When O_i in Ca2Hf7O16 in R-3 is calculated with r2SCAN with HSE06 band edges, the transition level above valence band (+2/+1) is 0.29 eV, the transition level below conduction band (+2/+1) is 5.69 eV, the transition level above valence band (+1/0) is 0.83 eV, the transition level below conduction band (+1/0) is 5.15 eV, the transition level above valence band (0/-2) is 1.68 eV and the transition level below conduction band (0/-2) is 4.30 eV.
We ran r2SCAN shifted to the HSE06 gap + spin-orbit coupling on silver bismuth sulphide (AgBiS2) in R-3m and found that its calculated onset above band gap is 0.69 eV, its onset of direct absorption at 10 per μm is 1.64 eV, its direct absorption at 589 nm is 34 per μm and its efficiency of an ideal solar cell 0.5 μm thick by direct absorption is 12.5 %.
We ran DFT-r2SCAN on V6GaSn in Pm-3 and found that its electrons per atom (filled shells, V 3d) is 4.0, its band centre from the Fermi level (filled shells, V 3d) is -1.48 eV, its electrons per atom (filled shells, Ga 4s) is 1.2, its band centre from the Fermi level (filled shells, Ga 4s) is -7.11 eV, its electrons per atom (filled shells, Ga 4p) is 2.8 and its band centre from the Fermi level (filled shells, Ga 4p) is -2.69 eV.
We ran DFT-r2SCAN on Sc4MgSnC2 in P-6m2 and found that its states at the Fermi level per eV per atom of its element (Sc 3d) is 0.51, its states at the Fermi level per eV per atom of its element (Sn 5s) is 0.030, its states at the Fermi level per eV per atom of its element (Sn 5p) is 0.29 and its states at the Fermi level per eV per atom of its element (C 2p) is 0.029.
When AuAlS2 in R-3m is calculated with rMGGAC (remark: doubtful), the hole mass (harmonic mean over directions) is 0.656 m_e.
We ran HSE06 + spin-orbit coupling on p-type carriers in MgBe2Te3 in Cc and found that its highest power factor over relaxation time (300 K) is 5.9 ×10¹⁰ W/(m K² s), its highest power factor over relaxation time (600 K) is 18 ×10¹⁰ W/(m K² s) and its highest power factor over relaxation time (900 K) is 32 ×10¹⁰ W/(m K² s).
We ran DFT-r2SCAN on Mg2CdZnO4 in P-4m2 (at 6 GPa) and found that its mean lattice thermal conductivity at 300 K is 20.87 W/(m K), its lattice thermal conductivity across the c axis at 300 K is 27.11 W/(m K), its lattice thermal conductivity along the c axis at 300 K is 8.374 W/(m K) and its mean lattice thermal conductivity at 300 K with a single isotope of each element is 22.12 W/(m K).
We ran r2SCAN+U on LaMgFeSnO6 in Pc and found that its hole mass (at 11° from a) is 2.7 m_e, its hole mass (along b) is 3.0 m_e and its hole mass (at 11° from the normal to the ab plane) is 14 m_e.
We ran DFT-r2SCAN on Ca3NbO6 in P2_1/c and found that its log moment slope with log volume is 0.24 and its hydrostatic bulk modulus is 117 GPa.
We ran DFT-r2SCAN on Mg4Pt5Al in P4/mmm and found that its mean Bader charge (Mg) is 1.62 e, its mean Bader charge (Pt) is -1.74 e and its mean Bader charge (Al) is 2.23 e.
We ran r2SCAN+rVV10 on Ba2Ca2Sb2O in I4/mmm (evaluated at temperature T = 600 K) and found that its median free path (heat carriers) is 17 nm, its median speed (heat carriers) is 2.2 km/s and its median lifetime (heat carriers) is 6.9 ps.
When HfMnSi in Pnma is calculated with DFT-r2SCAN, the energy of formation is -0.72 eV per atom.
We ran DFT-r2SCAN on Co5InSe8 in C2/m and found that its net moment is 0.00 μB per atom.
When CaNbO3 in Pm-3m (on the lattice of CaVO3) is calculated with optB88-vdW, the calculated band gap is 0.00 eV.
When BaEuSn in Pnma is calculated with DFT-r2SCAN, the calculated least direct gap is 0.07 eV and the calculated band gap with spin-orbit coupling is 0.00 eV.
We ran DFT-r2SCAN on Zr2MnFe in Fm-3m and found that its interband ε2 (3 eV) is 13 and its interband ε2 (5 eV) is 11.
We ran DFT-r2SCAN on MgFeC in P4/nmm (spin-unpolarized) and found that its energy of formation is 0.38 eV per atom.
We ran DFT-r2SCAN on Sc3Pd2Al3 in P-62m and found that its nearest neighbours (Sc–Pd) is 2.73 Å and its nearest neighbours (Pd–Al) is 2.82 Å.
We ran DFT-r2SCAN on HfZr2Pt in P4/mmm (remark: metallic, and in good metals electrons carry most of the heat) and found that its bulk over shear modulus is 2.37, its longitudinal sound speed is 4.25 km/s, its transverse sound speed is 2.21 km/s, its mean sound speed is 2.47 km/s, its Debye temperature is 269 K and its minimum lattice thermal conductivity is 0.65 W/(m K).
When a Sn_Si-S_O pair in low quartz (silicon(IV) oxide) is calculated with DFT-HSE06 (remark: S_O–Sn_Si(+3) may not be converged; S_O(+2) may not be converged; the host may rearrange around S_O(+2)), the binding energy (positive if they attract) (Fermi level at the valence band's top) is 2.73 eV.
When Ba2ScAlTe5 in Cmc2_1 (evaluated at temperature T = 600 K) is calculated with r2SCAN+rVV10, the cubic forces at classical thermal displacements percent of harmonic is 29, the four phonon percent of heat carrying phonons scattering is 17 and the tunnelling percent of conductivity is 22.
We ran N12 on calcium disulphide (CaS2) in Immm and found that its bulk modulus is 49 GPa.
We ran DFT-r2SCAN on the (001) surface plane of PdGa5Al3O14 in Cm and found that its surface energy is 1.50 J/m².
We ran DFT-r2SCAN on YFePdSi2 in I-4m2 and found that its mean Bader basin volume (Y) is 15.0 Å³, its mean Bader basin volume (Fe) is 13.8 Å³, its mean Bader basin volume (Pd) is 19.5 Å³ and its mean Bader basin volume (Si) is 16.8 Å³.
We ran DFT-r2SCAN on Y5AlSe4 in I4/m and found that its volume is 24.8 Å³ per atom.
We ran DFT-r2SCAN on a slab model of the (10-10) surface of ScZr8 (~7 Å thick ({11-20} of the parent hexagonal lattice), outermost Zr replaced by Hf) and found that its work function is 4.23 eV.
We ran DFT-r2SCAN on Sr2BiRuO6 in C2/m (remark: has imaginary modes) and found that its most imaginary phonon frequency is -76 cm-1 and its highest phonon frequency is 703 cm-1.
When Zn3InGaO6 in R3m (evaluated at temperature T = 300 K) is calculated with DFT-r2SCAN, the frequency below which heat is carried (50%) is 65 cm-1 and the frequency below which heat is carried (90%) is 163 cm-1.
When CaPt6Ga4 in P-6m2 is calculated with DFT-r2SCAN, the density is 13.70 g/cm³, the energy above competing phases is -14 meV/atom, the cohesive energy is 5.13 eV/atom and the states at Fermi level is 0.32 per eV per atom.
We ran HSE06 + spin-orbit coupling on holes in Ca(N3)2 in Fddd and found that its highest power factor over relaxation time (300 K) is 27 ×10¹⁰ W/(m K² s), its highest power factor over relaxation time (600 K) is 36 ×10¹⁰ W/(m K² s) and its highest power factor over relaxation time (900 K) is 41 ×10¹⁰ W/(m K² s).
We ran DFT-r2SCAN on Ir2Al9 in P2_1/c and found that its reflectance (450 nm) is 57 %, its reflectance (550 nm) is 54 %, its reflectance (633 nm) is 55 % and its reflectance (650 nm) is 56 %.
We ran r2SCAN+rVV10 shifted to the HSE06 gap on YSb3Se6 in P2_1/m and found that its refractive index at long wavelengths is 3.42, its electronic permittivity is 11.7, its refractive index at 589 nm is 4.09, its birefringence at long wavelengths is 0.256, its birefringence at 589 nm is 0.273 and its onset of direct absorption at 1 per μm is 1.47 eV.